Simulation summary

## Ga2AlSb3 (I-4m2)
PBE results
V/N: 30.0 Å3/atom

## NaZnP (F-43m)
PET-OMat-S (machine-learned potential) results
lowest Γ-point phonon frequency excluding acoustic modes (imaginary reported as negative): 161.3 cm⁻¹

## LiBF4 (lithium tetrafluoroborate) (P3121)
r²SCAN results
theoretical Eg^dir: 9.45 eV

## PaZrTc2 (Fm-3m)
r²SCAN results
isochoric thermal pressure coefficient γV at 300 K from r²SCAN: 3.09 MPa/K

## NbTiMo (I4mm)
RPBE results
near-Fermi-level density of states (DOS, window half-width ≈ 0.2 eV): 1.499 states/eV per atom
average Fermi velocity: 3.023 10⁵ m/s

## Cd4TlP3 (P4/mmm), temperature: 300
PET-OMAD, anharmonic (SCPH), at 300 K (on a structure that the potential relaxed and DFT didn't) results
volume at 300 K from SCPH with a machine-learned potential: 23.59 Å3/atom

## SrWO4 (strontium tungstate) (Cmcm)
r²SCAN results
formation energy: -2.81 eV/atom
observed: SrWO4 (I41/a): formation enthalpy = -398.3 kcal/mol (298 K)

## WMo3S8 (Pm), sheet, 2 layers
SevenNet-l3i5+D3(BJ) (machine-learned potential) results
cleavage energy: 0.56 J/m2